Calculated properties

Formula; Symmetry; Theory; Remark; ΔEf [eV/atom]
Ru5NiZr6; Immm; DFT (r2SCAN); -; -0.64
Ga5InP3Sb3; P3m1; DFT-PBEsol; -; -0.14
Cu2TlKCl4; I222; SCAN; doubtful: it includes the strain energy of another functional's geometry; -1.13
SbP3S2Se4; Cm; DFT (LDA); -; -0.11